First-principles data

| formula | space group | method | formation energy from the elements [eV per atom] | expt. |
|---|---|---|---|---|
| rhombohedral CdBi2Te4 | R-3m, No. 166 | r2SCAN+rVV10 | -0.3 | - |
| cubic hafnium(IV) nitride | I-43d, No. 220 | PBE0 | -1.7 | - |
| monoclinic ordered Cs0.8K0.2S | Cm, No. 8 | r2SCAN | -1.1 | - |
| cubic Os2RbO6 | Fd-3m, No. 227 | vdW-DF-cx | -1.3 | - |
| rhombohedral ordered TiPtGe0.5Sn0.5 | R3m, No. 160 | PBEsol | -0.9 | - |
| tetragonal ordered Hf0.5Zr0.5Bi2 | I422, No. 97 | r2SCAN+rVV10 | -0.3 | - |
| cubic ordered Ba0.5Ca0.5Mg0.5Zn0.5 | F-43m, No. 216 | r2SCAN | -0.1 | - |
| monoclinic Ta3YO9 | P2_1/m, No. 11 | r2SCANh | -3.3 | - |
| HfAs2 | I4/mcm | r2SCAN | -0.8 | - |
| Ag3GaSiO5 | P-3m1 | r2SCAN | -1.2 | - |
| rhombohedral cadmium aluminate | R-3, No. 148 | r2SCAN | -2.7 | CdAl2O4 (cubic): formation enthalpy -1916.9 kJ/mol (298 K) |
| GdRh2Si2 | I4/mmm | HSE06+D3 | -1.4 | - |
| LaB4 | P4/mbm | SCAN | -0.6 | - |
| hexagonal BeSc3B5 | P-62m, No. 189 | r2SCAN+rVV10 | -0.7 | - |
| monoclinic Zr2NiSe4 | Cm, No. 8 | r2SCAN | -1.3 | - |
| tetragonal InBi2O4Cl | P4/mmm, No. 123 | r2SCAN | -1.5 | - |